Simulation summary

| crystal | symmetry | system | functional | remark | result | measured |
|---|---|---|---|---|---|---|
| spinel Lu2MnSe4 | - | - | PBEsol | - | largest atomic spin magnetic moment 4.253 Bohr magnetons | - |
| ordered ZrPtSe3.5Te0.5 | P3m1, no. 156 | uniaxial strain ε = +1.5% along [1-100] | rVV10 | - | lowest ω_opt(Γ) (< 0 if imaginary) 19.89 1/cm | - |
| F-43m ZnS(110) on I-42d CuGaSe2(110) | - | - | r²SCAN+rVV10 | - | work of separation W_sep 1.17 J/m^2; distance between the closest film and substrate atoms 2.25 Å; interface dipole potential step -0.09 eV | - |
| C3 Ge2 Si4 Sn1 | Imm2, no. 44 | nanosheet, 2-layer stack | rev-vdW-DF2 | doubtful: two programs disagree under rev-vdW-DF2 | cleavage energy 0.29 J/m^2 | - |
| Os1 P1 S1 | P2_1/c, no. 14 | electron transport | r²SCAN + SOC | The undoped crystal's own electrons and holes change the coefficient by 10 μV/K or more up to 10¹⁹ per cm³ at 900 K, and the second set's often at heavier doping and lower temperature too. Those values hang on the gap, and on giving electrons and holes the same relaxation time. r2SCAN usually makes a gap too narrow. HSE06 gives these bands a gap of 1.56 eV | thermoelectric power (TEP) at 900 K with doping of 1e+18 per cubic centimetre -268 uV/K; thermoelectric power (TEP) at 900 K with doping of 1e+19 per cubic centimetre -522 uV/K; thermoelectric power (TEP) at 900 K with doping of 1e+20 per cubic centimetre -344 uV/K; thermoelectric power (TEP) at 900 K with doping of 1e+21 per cubic centimetre -169 uV/K | - |
| Ca1 Ga3 Sc1 | Cmcm, no. 63 | - | r2SCAN | - | interband contribution to ε_2 at 3 eV 12; interband contribution to ε_2 at 5 eV 8.2 | - |
| Al1 N1 Ti2 | P6_3/mmc, no. 194 | - | r2SCAN | - | Ti-projected mean phonon frequency 285 1/cm; Al-projected mean phonon frequency 254 1/cm; N-projected mean phonon frequency 554 1/cm | - |
| breithauptite (NiSb) | P63/mmc | - | LDA | - | lowest ω_opt(Γ) (< 0 if imaginary) 139.3 1/cm | - |
| GaS | R-3m | F on S's site, in the growth that favours it most | r²SCAN+rVV10 with HSE06 band edges | further charges may be stable | formation energy (E_F = E_g/2) 1.69 eV | - |
| ScNbIr2Sb2 | Pmn21 | - | r²SCAN shifted to the HSE06 gap | - | computed absorption onset relative to the band gap 1.01 eV; lowest photon energy with direct absorption coefficient α_dir ≥ 10 μm⁻¹ 2.36 eV; α at 589 nm (direct transitions only) 1.6 per μm; ideal solar cell efficiency η (thickness L = 0.5 μm, direct absorption) 10.2 % | - |
| Al2 Fe1 La1 O6 | R3, no. 146 | - | PBEsol | not the ground state | computed gap between the highest occupied and lowest unoccupied levels 0.844 eV | - |
| Ag3 Te1 | Pm-3m, no. 221 | - | PBEsol | - | room-temperature resistivity 14.8 micro-ohm cm | - |
| Li2Y14IrO14I7Br12 | P-1 | - | HSE06 | - | computed band-gap energy 2.21 eV | - |
| C12 Dy8 Rh5 | C2/m, no. 12 | - | r2SCAN | - | Dy 5d orbital occupancy per atom 1.9; DOS-weighted average of E − E_F over occupied Dy 5d states -3.56 eV; Rh 4d orbital occupancy per atom 8.2; DOS-weighted average of E − E_F over occupied Rh 4d states -2.68 eV; C 2p orbital occupancy per atom 3.1; DOS-weighted average of E − E_F over occupied C 2p states -5.22 eV | - |
| Sr6YGa(BO3)6 | R-3 | electrons | HSE06 + SOC | - | highest power factor normalised by the relaxation time at 300 K 2.9 ×10¹⁰ W/(m K² s); highest power factor normalised by the relaxation time at 600 K 8.0 ×10¹⁰ W/(m K² s); highest power factor normalised by the relaxation time at 900 K 14 ×10¹⁰ W/(m K² s) | - |
| In12GaBi3 | P4/mmm | - | r2SCAN | - | L* 92; CIE a* 0.00; CIELAB b* (+ yellow, − blue) -1; C*_ab 1 | - |
| C1 Dy1 F2 Ho1 | P3m1, no. 156 | - | HSE06 | 4f levels left out | computed minimum direct band gap 2.09 eV | - |
| Ba2 O6 Re1 Sr1 | R-3, no. 148 | - | r2SCAN | - | electron density-of-states effective mass 4.1 mₑ; effective conduction band density of states (300 K) 2.1e+20 per cm³; energy difference from the first conduction band to the next with the same spin 0.00 eV; ΔE from CBM to opposite-spin CBM 0.11 eV; hole effective mass m_h* 2.8 mₑ; valence-band density-of-states effective mass 8.0 mₑ | - |
| A15 V3Co | - | - | HISS | - | average volume per atom 11.9 Å³/atom | - |
| Hf1 O12 Rb2 Te3 | R-3m, no. 166 | - | HSE06 | - | computed band-gap energy 3.45 eV | - |
| Fe | Fm-3m, no. 225 | [001]–[110] shear strain: +2.4% | PBEsol | - | magnetic moment per atom 0.48 μB/atom | unstrained Fe (bcc, Im-3m): saturation moment per atom = 2.2 μB (0 K) |
| LaPdP | P-6m2 | - | r2SCAN | - | interband contribution to ε_2 at 0.5 eV 3.3; interband contribution to ε_2 at 0.75 eV 2.8; interband contribution to ε_2 at 1 eV 3.4; interband contribution to ε_2 at 1.25 eV 5.3; interband contribution to ε_2 at 1.5 eV 9.8; interband contribution to ε_2 at 2 eV 24 | - |
| C4H7N3O | P2_1/c, no. 14 | - | r²SCAN+rVV10 | - | effective electron mass at 11° to the a direction 1.7 mₑ; m_e* along b 2.1 mₑ; electron mass 11° off the ab-plane normal 7.8 mₑ | - |
| Ir1 O6 Sc1 Sr3 | R-3c, no. 167 | holes in the valence band | HSE06 + SOC | The holes are so heavy that they may hop rather than move in bands, which the calculation assumes | thermoelectric power (TEP) at 900 K with doping of 1e+18 per cubic centimetre 807 uV/K; thermoelectric power (TEP) at 900 K with doping of 1e+19 per cubic centimetre 608 uV/K; thermoelectric power (TEP) at 900 K with doping of 1e+20 per cubic centimetre 410 uV/K; thermoelectric power (TEP) at 900 K with doping of 1e+21 per cubic centimetre 205 uV/K | - |
| Cr3 Ni1 O24 S6 | R3, no. 146 | absolute temperature 300 K | r²SCAN+U | - | cubic anharmonic force as a percentage of the harmonic force at classical thermal displacements 14 | - |
| Al1 Nb1 | P6_3/mmc, no. 194 | - | PET-OMAD-S (machine-learned potential) | - | c44 83.99 GPa; Poisson's ratio ν_H in the Hill approximation 0.347; longitudinal wave velocity of the polycrystalline aggregate 5.821 km/s; transverse elastic wave velocity in the polycrystal 2.820 km/s; Θ_D (elastic) 368.5 K | - |
| Eu1 K1 O8 S2 | P-1, no. 2 | - | r2SCAN | - | magnetic moment per atom 0.50 μB/atom | - |
| (10-10)-oriented ordered Sc4.5Al1.5N surface | P-3m1, no. 164 | ScAl-terminated, with 2 Sc beneath | r2SCAN | - | work function Φ 3.64 eV | - |
| Cu2 La2 O5 | Pbam, no. 55 | - | r2SCAN | - | c-axis hole effective mass 2.1 mₑ; effective hole mass parallel to a 3.3 mₑ; hole effective mass along [010] 3.6 mₑ | - |
| Ca2Ni3AlP4 | P-4m2 | - | r2SCAN | - | interband contribution to ε_2 at 0.5 eV 58; interband contribution to ε_2 at 0.75 eV 29; interband contribution to ε_2 at 1 eV 15; interband contribution to ε_2 at 1.25 eV 9.4; interband contribution to ε_2 at 1.5 eV 8.0; interband contribution to ε_2 at 2 eV 10 | - |
| Zn3GaAl4 | P3m1 | - | r2SCAN | - | bulk modulus B 85 GPa | - |
| Mg2 Mn1 O4 | Cmmm, no. 65 | absolute temperature 600 K | r²SCAN+U | - | median group velocity v_g of the heat carriers in the direction of maximum thermal conductivity 4.1 km/s; median phonon scattering time for heat-carrying modes in the direction of best heat conduction 1.9 ps | - |